Computed values

At the SevenNet-l3i5 (machine-learned potential) level, cubic ordered Si0.5Sn0.5 [Pm-3m] shows an energy per atom referenced to the R-3m structure of 266.3 meV atom⁻¹.
At the revPBE level, HfTaO4 [I41/a] (remark: doubtful: it includes the strain energy of another functional's geometry) shows an energy per atom referenced to the R-3m structure of -21.56 meV atom⁻¹.